DFT results

PBE0 run on α-quartz silicon(IV) oxide, defect pair of a hafnium substitutional on silicon and a fluorine substitutional on oxygen (Hf_Si–F_O) finished: E(+1/−1) - E_VBM = 5.57 eV
r²SCAN with HSE06 band edges run on lithium magnesium bromide Li2MgBr4 (Cmmm, No. 65), manganese substitutional on magnesium (Mn_Mg) finished: E(+2/+1) - E_VBM = 0.49 eV, E_CBM - E(+2/+1) = 5.31 eV, E(+1/0) - E_VBM = 1.12 eV, E_CBM - E(+1/0) = 4.69 eV, E(0/−1) - E_VBM = 5.77 eV, E_CBM - E(0/−1) = 0.04 eV
hybrid DFT (HSE06) run on calcium platinum tin oxide Ca2PtSnO6 (P21/c, No. 14), missing tin atom (v_Sn) (remark: further charges may be stable) finished: E(−2/−3) - E_VBM = 0.91 eV, E_CBM - E(−2/−3) = 1.84 eV, E(−3/−4) - E_VBM = 1.29 eV, E_CBM - E(−3/−4) = 1.46 eV
r²SCAN with HSE06 band edges run on ordered Mg0.8Zn0.2O (C2/m, No. 12), lithium substitutional on zinc (Li_Zn) (remark: further charges may be stable) finished: E(0/−1) - E_VBM = 0.78 eV, E_CBM - E(0/−1) = 4.62 eV
hybrid DFT (HSE06) run on strontium thioaluminate (SrAl2S4) (Fddd, No. 70), missing sulfur atom (v_S), Wyckoff site 32h, x = 0.0, y = 0.25, z = 0.67 (remark: further charges may be stable) finished: E(+2/0) - E_VBM = 2.20 eV, E_CBM - E(+2/0) = 2.61 eV, E(0/−1) - E_VBM = 4.21 eV, E_CBM - E(0/−1) = 0.61 eV, E(−1/−2) - E_VBM = 4.41 eV, E_CBM - E(−1/−2) = 0.41 eV
hybrid DFT (HSE06) run on Ca4SiN4 (P21/c), N vacancy, site 4e at 0.4 0.53 0.6 (remark: further charges may be stable) finished: E(+3/+2) - E_VBM = 0.33 eV, E_CBM - E(+3/+2) = 2.13 eV, E(+2/+1) - E_VBM = 1.13 eV, E_CBM - E(+2/+1) = 1.33 eV
r²SCAN+rVV10 with HSE06 band edges run on Cs3Pr2PmS6 (C2/m), Zr on Pr's site (remark: further charges may be stable; 4f levels left out) finished: E(+1/0) - E_VBM = 2.64 eV, E_CBM - E(+1/0) = 0.36 eV
r²SCAN with HSE06 band edges run on IrSbS (Pbca, No. 61), missing antimony atom (v_Sb) (remark: further charges may be stable) finished: E(0/−1) - E_VBM = 1.11 eV, E_CBM - E(0/−1) = 0.97 eV, E(−1/−2) - E_VBM = 1.52 eV, E_CBM - E(−1/−2) = 0.56 eV